Computed values

| Crystal | Space group | Theory | Result |
|---|---|---|---|
| FeNiB2 | Pmc21 | PET-OMAD-S (machine-learned potential) | volume of the unit cell (8 atoms) 61.40 Å³ |
| fcc Pb | - | PBEsol | volume of the unit cell 120.1 Å³; number of atoms in the cell 4 |
| Heusler TiPd$_2$Sn | Fm$\bar{3}$m, cubic | PBEsol | volume of the unit cell 259.5 Å³; number of formula units Z 4 |
| Ca$_2$Y$_2$O$_5$ | Cmcm, orthorhombic | PBE0 | volume of the unit cell 508.3 Å³; number of atoms in the cell 36; volume per atom 14.12 Å³ |
| LaRhPdGe$_2$ | P4/nmm, tetragonal | r²SCAN | volume of the unit cell 189.9 Å³; number of formula units Z 2; volume per atom 18.99 Å³ |
| Cr$_2$O$_3$ | R32, rhombohedral | r²SCAN+U | volume of the unit cell (hexagonal axes, Z = 24) 1164 Å³ |
| W$_3$Ge$_4$ | I4/mmm, tetragonal | PET-OMAD-S (machine-learned potential) | volume of the unit cell (Z = 2) 209.5 Å³ |
| HfGaS | P4/nmm, tetragonal | PET-OMAD-S (machine-learned potential) | volume of the unit cell 101.3 Å³; number of atoms in the cell 6 |
| ordered BaS$_{0.2}$Se$_{0.8}$ | Immm, orthorhombic | PBEsol | volume of the unit cell (20 atoms) 691.5 Å³ |
| NbTi<sub>2</sub>SiGe<sub>5</sub> | C2, #5 | r²SCAN+rVV10 | volume of the unit cell (18 atoms) 278.5 Å³ |
| SrPmAgTe$_3$ | P2$_1$/m, monoclinic | r²SCAN+rVV10 | volume of the unit cell 388.7 Å³; number of atoms in the cell 12 |
| TmPtIn | P$\bar{6}$2m, hexagonal | r²SCAN | volume of the unit cell 188.5 Å³; number of atoms in the cell 9 |
| YbYH$_2$O$_4$ | Pm, monoclinic | MACE-MPA-0 (machine-learned potential) | volume of the unit cell 89.50 Å³; number of atoms in the cell 8; volume per atom 11.19 Å³ |
| Cr5B4 | P-4m2 | r²SCAN | volume of the unit cell 78.48 Å³; number of atoms in the cell 9 |
| Zr5InSi3 | P63/mcm | r²SCAN | volume of the unit cell (18 atoms) 346.1 Å³ |
| Ta$_{10}$MoB$_4$C$_9$ | P$\bar{3}$m1, trigonal | r²SCAN | volume of the unit cell (Z = 1) 253.4 Å³ |